When SnHgS2 (space group P-3m1) is calculated with r²SCAN, the volume of the conventional unit cell (4 atoms) is 106.9 Å³ and the volume per atom is 26.72 Å³.
We ran BEEF-vdW on RhCo4 (space group I4/m) and found that its volume of the conventional unit cell is 118.8 Å³ and its number of formula units Z is 2.
When PtPd2Ni (space group Pmm2) is calculated with PET-OMat-S (machine-learned potential), the volume of the conventional unit cell is 57.44 Å³ and the number of formula units Z is 1.
We ran GGA-PBEsol on NaSrRhF6 (space group P312) and found that its unit cell volume (Z = 1) is 135.4 Å³.
When BaMgPF (space group P4/nmm) is calculated with PBE0, the cell volume is 177.1 Å³ and the number of atoms in the cell is 8.
When CaNiF6 (space group R-3) is calculated with r²SCAN, the cell volume V (hexagonal axes) is 303.9 Å³ and the number of formula units Z is 3.
We ran r2SCAN+rVV10 on NbSnB (space group Cmcm) and found that its volume of the unit cell (12 atoms) is 191.4 Å³.
We ran r²SCAN on InGaN2 (space group P-4m2) and found that its unit-cell volume is 53.67 Å³, its number of atoms in the cell is 4 and its volume per atom is 13.42 Å³.
When FrCsAt2 (space group P4/mmm) is calculated with SCAN+rVV10, the unit cell volume is 205.1 Å³ and the number of atoms in the cell is 4.
When AcPtPb (space group P-62m) is calculated with r²SCAN, the volume of the unit cell is 241.6 Å³, the number of formula units Z is 3 and the volume per atom is 26.84 Å³.
When Cu2PbO2 (space group C2/c) is calculated with SG4, the volume of the unit cell (20 atoms) is 290.0 Å³.
When LaScZn10 (space group Pmmm) is calculated with r²SCAN, the volume of the conventional unit cell (Z = 1) is 200.8 Å³.
When In2S2Se (space group I4_1md) is calculated with PET-OMat-S (machine-learned potential), the volume of the unit cell (Z = 4) is 649.4 Å³.
When CaZn2Bi2 (space group P-3m1) is calculated with r2SCAN+SOC, the unit cell volume (5 atoms) is 137.1 Å³.
We ran MS-B86bl on SrCaGe2TeS3 (space group Pm) and found that its unit cell volume is 217.4 Å³, its number of formula units Z is 1 and its volume per atom is 27.17 Å³.
We ran r²SCAN on MgPd2Ag (space group C2/m) and found that its cell volume is 126.5 Å³, its number of atoms in the cell is 8 and its volume per atom is 15.81 Å³.
We ran EAM (force field) on Ag7CuAu (space group Cm) and found that its cell volume V (Z = 2) is 297.8 Å³.
We ran SCAN on Mo2SiGe3 (space group Amm2) and found that its volume of the unit cell is 174.1 Å³ and its number of atoms in the cell is 12.
When NaLi2CuZrSe4 (space group P-42m) is calculated with GGA-PBE, the unit-cell volume is 241.7 Å³ and the number of formula units Z is 1.
When MoS2 (space group Cm) is calculated with PBE+D3(BJ), the cell volume (6 atoms) is 103.0 Å³ and the volume per atom is 17.17 Å³.
We ran r²SCAN on BaFeSeO6 (space group P312) (remark: doubtful) and found that its unit cell volume (Z = 1) is 121.1 Å³.
We ran GGA-PBEsol on KZn4Bi3 (space group R-3m) and found that its conventional cell volume (hexagonal axes, Z = 3) is 668.6 Å³.
When TiSn2SiO8 (space group P3m1) is calculated with r²SCAN, the unit cell volume is 291.7 Å³ and the number of formula units Z is 1.
When Ti3Fe2In (space group P4/mmm) is calculated with BEEF-vdW, the unit-cell volume (Z = 1) is 91.03 Å³ and the volume per atom is 15.17 Å³.
When Hf2N2O (space group I4/mmm) is calculated with PET-OMAD-S (machine-learned potential), the unit cell volume is 170.1 Å³ and the number of atoms in the cell is 10.
We ran r²SCAN on FeCu2In4 (space group I4/mmm) (remark: not the ground state) and found that its volume of the unit cell (14 atoms) is 256.6 Å³.
We ran HSE on CaCdO2 (space group Pmmm) and found that its cell volume is 160.4 Å³ and its number of formula units Z is 3.
We ran LDA on PdAu (space group R-3m) and found that its cell volume (hexagonal axes, 6 atoms) is 92.43 Å³.
When Ni2Zn2Ga (space group C2/m) is calculated with r²SCAN, the cell volume is 122.1 Å³ and the number of formula units Z is 2.
When Sn4SO7 (space group R3) is calculated with PET-OMat-S+D3(BJ) (machine-learned potential), the cell volume (hexagonal axes, 36 atoms) is 443.5 Å³.
We ran r²SCAN on pyrite-type CuS2 and found that its unit cell volume is 193.6 Å³ and its number of formula units Z is 4.
We ran Stillinger-Weber (force field) on Cd2Zn4S5Se (space group R3m) and found that its unit cell volume (hexagonal axes) is 786.1 Å³ and its number of atoms in the cell is 36.